Calculated properties

With r2SCAN+U, we obtain for CaInMoF6 [P-31c] a valence band edge splitting ΔEv between spin channels of 0.51 eV and an opposite-spin conduction band edge above the CBM of 0.21 eV.
With r2SCAN+D3(BJ)-ATM, we obtain for Cu2AlInW4O16 [C2] a harmonic mean of the directional hole effective masses of 2.667 m_e.
Calculations on rubidium gadolinium selenide (RbGdSe2) [#194] with r2SCAN+rVV10 yield an electron effective mass for density of states calculations of 1.1 m_e, a Nc at room temperature of 2.8e+19 per cm³, a gap to the next-higher conduction band in the same spin channel of 0.00 eV, a hole effective mass of 0.99 m_e, a density-of-states mass md* for holes of 2.9 m_e and an effective density of states in the valence band at room temperature of 1.2e+20 per cm³.
With r2SCAN+D4, we obtain for Al2In2N2PAs [#25] ((100) biaxial strain, ε = +1%) an average DOS within approximately ±0.2 eV of the Fermi level of 0.129 states/eV per atom.
With r2SCAN, we obtain for SrB2SiO6 [#148] (lattice fixed to that of CaB2SiO6) (remark: without LO-TO splitting) an ω_max(Γ) of 1330 cm^-1.
With r2SCAN, we obtain for Pt2O2F3 [C2/c] a stiffness coefficient c46 of -10.7 GPa.
With r2SCAN+U shifted to the HSE06 gap, we obtain for Ca2LaFe2GaO8 [#6] a refractive index (589 nm, nearly ⊥ bc plane) of 2.07, a refractive index at 589 nm at 7° to the c axis of 2.08 and a refractive index at 589 nm for light polarized along b of 2.12.
Calculations on NiSi2P3 [#44] with r2SCAN yield an Eliashberg coupling constant λ of 0.20, a share of the total EPC constant due to the three lowest-frequency phonon branches of 58 %, a critical temperature for superconductivity of 0.00 K, a Tc^aniso of 0.00 K, a renormalized Sommerfeld coefficient γ0(1 + λep) of 3.5 mJ/(K² mol of formula units) and a total density of states at EF (spin up + spin down) of 0.21 per eV per atom.